Q: What does r2SCAN+D4 give for hexagonal molybdenum disulphide (P6_3/mmc)?
A: The unit cell volume (Z = 2) is 118.6 Å³.

Q: What does PBE give for orthorhombic Al2Ni (Cmcm)?
A: The volume of the conventional unit cell is 161.9 Å³ and the number of atoms in the cell is 12.

Q: What does LDA give for trigonal GaB3N3As (P3m1)?
A: The unit-cell volume (Z = 1) is 72.08 Å³ and the volume per atom is 9.009 Å³.

Q: What does PBE give for scheelite-type PWO (I4_1/a)?
A: The unit-cell volume is 378.9 Å³, the number of atoms in the cell is 24 and the volume per atom is 15.79 Å³.

Task: estimate the r2SCAN result for orthorhombic ScZnO2 (Immm).
Answer: cell volume (16 atoms) 272.0 Å³

Task: estimate the r2SCAN result for V2CrMn (P4/mmm).
Answer: volume of the unit cell (Z = 1) 47.48 Å³

Q: What does LDA give for trigonal W2MoSe3Te3 (P3m1)?
A: The unit cell volume (Z = 1) is 198.7 Å³.

Q: What does MACE-MPA-0 (machine-learned potential) give for cubic Ba2PSbSe6 (Fm-3m)?
A: The unit-cell volume (Z = 4) is 1136 Å³ and the volume per atom is 28.41 Å³.

Q: What does PET-MAD-S 1.6 (machine-learned potential) give for trigonal Au2Pt3 (P-3m1)?
A: The unit cell volume (Z = 1) is 81.11 Å³.

Q: What does PBEsol give for tetragonal ZrLaGe (P4/nmm)?
A: The unit cell volume (Z = 2) is 146.7 Å³.

Task: estimate the PET-MAD-S 1.6 (machine-learned potential) result for tetragonal Cu4Ru (I4/mmm).
Answer: unit cell volume (Z = 2) 120.2 Å³ and volume per atom 12.02 Å³

Q: What does PBE+D3(BJ) give for tetragonal SnPbSr2F8 (P4mm)?
A: The unit-cell volume is 196.4 Å³ and the number of atoms in the cell is 12.